formula	space group	functional	remark	net magnetic moment [μB/formula unit]
ScFe2Si2	I4/mmm	r2SCAN meta-GGA	-	4.86
cubic perovskite SrFeO3	Pm-3m	rSCAN	-	3.92
RaMn23F48	P1	r²SCAN+U	-	5.00
V4O7	#2	HSE06 hybrid DFT	-	0.00
Rh2CdSn	Fm-3m	r2SCAN meta-GGA	-	0.00
V2FePd5	#55	r2SCAN meta-GGA	-	0.70
TiNbN2	#123	r²SCAN+rVV10	-	0.00
Ti4Ru	#87	r2SCAN meta-GGA	-	0.00
La3Co2In3	#189	r2SCAN meta-GGA	-	0.00
CrMoCo8	#83	BEEF-vdW	doubtful; another spin order may be lower	8.47
Sr5Sn3	#140	DFT (PBE)	-	0.00
TiCoCu	#107	LDA (VWN)	-	0.00
TaFe3Ni2	Fmm2	DFT-LDA	another spin order may be lower	7.08
CuPO3	#62	r²SCAN+rVV10	-	0.00
LaFe3Si2	#194	r2SCAN meta-GGA	-	6.19
Fe4O3F5	#2	r²SCAN+U	-	1.00